Simulation summary

| compound | symmetry | functional | density of states at the Fermi level with spin-orbit coupling [per eV per atom] |
|---|---|---|---|
| La2Au4GaAl3 | P-4m2 | r2SCAN | 0.50 |